{"compound": "BaCoO₂", "space_group": "Cmme", "method": "DFT (PBEsol)", "unit-cell volume (16 atoms) [Å³]": 226.4}
{"compound": "In₃Ga₂BAs₆", "space_group": "P3m1", "method": "r2SCAN meta-GGA", "volume of the conventional unit cell [Å³]": 289.9, "number of formula units Z": 1}
{"compound": "Ni₂CuSn", "space_group": "Fm3̄m", "method": "PET-OMat-S (machine-learned potential)", "cell volume (16 atoms) [Å³]": 212.8}
{"compound": "TaReO₆", "space_group": "R3", "method": "DFT (PBEsol)", "conventional cell volume (hexagonal axes) [Å³]": 335.5, "number of atoms in the cell": 24}
{"compound": "YInS₂", "space_group": "R3̄m", "method": "r2SCAN meta-GGA", "cell volume V (hexagonal axes, Z = 3) [Å³]": 309.1, "volume per atom [Å³]": 25.76}
{"compound": "Mo₂RuIrO₈", "space_group": "P2/m", "method": "DFT (PBEsol)", "unit cell volume (Z = 1) [Å³]": 129.2}
{"compound": "SnPbSe₂", "space_group": "P4/mmm", "method": "PET-OMAD-S (machine-learned potential)", "unit cell volume (Z = 1) [Å³]": 109.7, "volume per atom [Å³]": 27.42}
{"compound": "WMo3Se2S6", "space_group": "P-6m2", "method": "HSE06+D3", "cell volume V [Å³]": 206.2, "number of formula units Z": 1}
{"compound": "aluminium antimonide", "method": "PBE+D3(BJ)", "unit cell volume [Å³]": 234.5, "number of atoms in the cell": 8}
{"compound": "LaSnO", "space_group": "P4/nmm", "method": "TM", "cell volume [Å³]": 136.8, "number of atoms in the cell": 6, "volume per atom [Å³]": 22.80}
{"compound": "ditantalum pentoxide", "space_group": "Pmm2", "method": "MACE-MPA-0 (machine-learned potential)", "remark": "doubtful", "unit cell volume [Å³]": 178.9, "number of formula units Z": 2, "volume per atom [Å³]": 12.78}
{"compound": "zinc-blende SiGe", "space_group": "F-43m", "method": "PET-MAD-S 1.6 (machine-learned potential)", "cell volume [Å³]": 171.3, "number of formula units Z": 4, "volume per atom [Å³]": 21.41}